{"formula": "LaCuS2", "sg": "P21/c, #14", "xc": "DFT-r2SCAN", "bulk modulus [GPa]": 71}
{"formula": "Ti4FeZn3", "sg": "P4/mmm, #123", "xc": "DFT-r2SCAN", "bulk modulus [GPa]": 122}